Simulation summary

Formula & Space group & Theory & Result \\
\hline
Ag2 S1 Se5 Ta2 & Cm & PBEsol & unit-cell volume 403.1 Å³; number of formula units Z 2 \\
N5 Nb2 Ru2 Ti1 & P3m1 & PBEsol & unit-cell volume 101.5 Å³; number of atoms in the cell 10; volume per atom 10.15 Å³ \\
Pb2 Rb2 Se4 Sr1 & C2/m & HSE06 & unit-cell volume (Z = 2) 639.3 Å³; volume per atom 35.51 Å³ \\
AuCl3 & P21/c & PET-OMat (a learned potential that was trained on PBE), at its own relaxed structure and not DFT's & unit-cell volume 542.7 Å³; number of atoms in the cell 16 \\